Computed values

According to r²SCAN, Ru3Y5 in C2/m, #12 has a plasma frequency ωp of 2.03 eV, an rms electron group velocity at EF of 2.51 ×10⁵ m/s, a bulk resistivity × electron mean free path of 33.1 ×10⁻¹⁶ Ω m², a lowest plasma frequency ωp of 1.56 eV, an ωp,max of 2.42 eV and an electrical resistivity times electron mean free path (ρ·λ) for transport along the best axis of 23.7 ×10⁻¹⁶ Ω m².